DFT-r2SCAN run on InCd2Ba2 [Immm, No. 71] (remark: doubtful: two programs disagree under PBEsol) finished: mean NN distance = 3.259 Å, lattice parameter b = 6.345 Å, c lattice constant = 10.86 Å
DFT-PBEsol run on Ce2Ru2Al, (010) film, about 10 Å thick, with La for the outermost Ce finished: mean NN distance = 2.553 Å, thickness d from the bottommost to the topmost atom = 8.737 Å, nearest-neighbour distance from a substitution site to the rest of the slab = 2.604 Å
DFT-r2SCAN run on CuRh3 (11-20) surface [R-3m, No. 166], film thickness 8.0 Å finished: mean NN distance = 2.535 Å, vertical distance between the film's topmost and bottommost nuclei = 6.459 Å, minimum interatomic distance = 2.500 Å
DFT-r2SCAN run on SnGaYSi [P4/mmm, No. 123], lattice fixed to that of YGaSiGe finished: mean NN distance = 2.833 Å, mean distance between the tin site and the 12 closest atoms = 3.135 Å
DFT-r2SCAN run on VLiF6 [C2/m, No. 12], +2.4% strain along the [001] axis, no transverse cell relaxation finished: mean NN distance = 1.806 Å, shortest V nearest-neighbour distance = 1.780 Å, distance from V to its farthest first-shell neighbor = 1.781 Å
DFT-r2SCAN run on Na3HF2 [Immm, No. 71], +1.6% strain along the [001] axis, no transverse cell relaxation finished: mean NN distance = 2.314 Å, shortest H nearest-neighbour distance = 2.321 Å, distance from H to its farthest first-shell neighbor = 2.377 Å
DFT-r2SCAN run on MoHf7 [P4/mmm, No. 123], lattice fixed to that of Ta7Mo finished: mean NN distance = 2.814 Å, average first-shell bond length around the Hf site = 2.985 Å
DFT-r2SCAN run on ZnHg4Se2Te3 [R3m, No. 160], shear strain of +4.5% between the [0001] and [1-100] directions finished: mean NN distance = 2.715 Å, shortest Hg nearest-neighbour distance = 2.662 Å, distance from Hg to its farthest first-shell neighbor = 2.818 Å
DFT-r2SCAN run on MnP-type ZrTe [Pnma], +1.5% shear strain between [010] and [001] finished: mean NN distance = 2.885 Å, shortest Zr nearest-neighbour distance = 2.885 Å, distance from Zr to its farthest first-shell neighbor = 3.271 Å
HSE06+D3 run on Mo3S5Te [Cm, No. 8], two-dimensional structure, 2L finished: mean NN distance = 2.413 Å, thickness d from the bottommost to the topmost atom = 10.10 Å, mean interlayer d-spacing = 6.590 Å
DFT-HSE06 run on CdZn5S6 [R3], +4.5% uniaxial strain along [11-20], other dimensions held finished: mean NN distance = 2.391 Å, shortest S nearest-neighbour distance = 2.365 Å, distance from S to its farthest first-shell neighbor = 2.562 Å
DFT-r2SCAN run on WNb3 (0001) surface [R-3m, No. 166], film thickness 5.6 Å finished: mean NN distance = 2.625 Å, vertical distance between the film's topmost and bottommost nuclei = 4.221 Å, minimum interatomic distance = 2.444 Å
DFT-r2SCAN run on Nb2In5 [P4/mbm], (100) surface, 15.0 Å film finished: mean NN distance = 2.925 Å, vertical distance between the film's topmost and bottommost nuclei = 14.15 Å, minimum interatomic distance = 2.838 Å
DFT-r2SCAN run on AlCuLaSi2 (100) surface [I-4m2, No. 119], film thickness 8.1 Å finished: mean NN distance = 2.576 Å, vertical distance between the film's topmost and bottommost nuclei = 6.761 Å, minimum interatomic distance = 2.387 Å
DFT-r2SCAN run on Fe4Pt2Pd2Ni [C2/m], (100) surface, 16.1 Å film finished: mean NN distance = 2.556 Å, vertical distance between the film's topmost and bottommost nuclei = 15.16 Å, minimum interatomic distance = 2.442 Å
DFT-r2SCAN run on In3IrCa3Ge2 (10-10) surface [P-62m, No. 189], film thickness 12.6 Å finished: mean NN distance = 2.862 Å, vertical distance between the film's topmost and bottommost nuclei = 11.50 Å, minimum interatomic distance = 2.763 Å
DFT-PBEsol run on α-neodymium metaborate (100) surface, film thickness 7.9 Å finished: mean NN distance = 1.443 Å, vertical distance between the film's topmost and bottommost nuclei = 7.143 Å, minimum interatomic distance = 1.249 Å
DFT-r2SCAN run on Zr3CoBi [P21/m], (001) surface, 13.9 Å film finished: mean NN distance = 2.592 Å, vertical distance between the film's topmost and bottommost nuclei = 12.54 Å, minimum interatomic distance = 2.276 Å
DFT-r2SCAN run on AlCu3Pt [Imm2, No. 44], shear strain of +3.38% between the [001] and [100] directions finished: mean NN distance = 2.513 Å, shortest Al nearest-neighbour distance = 2.552 Å, distance from Al to its farthest first-shell neighbor = 2.875 Å
DFT-PBEsol run on lutetium dodecaboride [Fm-3m, No. 225], lattice fixed to that of NpB12 finished: mean NN distance = 1.778 Å, mean distance between the lutetium site and the 24 closest atoms = 2.755 Å
DFT-r2SCAN run on InVTiC (11-20) surface [P63mc, No. 186], film thickness 6.1 Å finished: mean NN distance = 2.187 Å, vertical distance between the film's topmost and bottommost nuclei = 4.673 Å, minimum interatomic distance = 1.888 Å
DFT-r2SCAN run on BaPt3Ge [I4mm], on the lattice of BaAu3Ge finished: mean NN distance = 2.713 Å, average first-shell bond length around the Pt site = 2.771 Å
DFT-PBEsol run on In3Zr, film, in (100) orientation,, thickness ≈ 11 Å, Al substituted for the outermost In finished: mean NN distance = 2.881 Å, thickness d from the bottommost to the topmost atom = 8.170 Å, nearest-neighbour distance from a substitution site to the rest of the slab = 2.821 Å
DFT-r2SCAN run on AlCu [Pm-3m, No. 221], +2.4% biaxial strain in (001), no Poisson relaxation finished: mean NN distance = 2.602 Å, shortest Cu nearest-neighbour distance = 2.602 Å, distance from Cu to its farthest first-shell neighbor = 2.602 Å